Computed values

Ca2Pd5Ge2 (calcium palladium germanide) (P4/mmm) by r²SCAN -> width of the hyperbolic frequency range 0.00 eV, ⟨ε2^inter⟩ (800–2500 nm) 35
orthorhombic SrBi2Ta2O9(110) grown on orthorhombic Sr2Sn(101) by r2SCAN+rVV10 with HSE06 band edges -> valence band offset (SrBi2Ta2O9 relative to Sr2Sn) -3.45 eV, conduction band offset (SrBi2Ta2O9 relative to Sr2Sn) -0.24 eV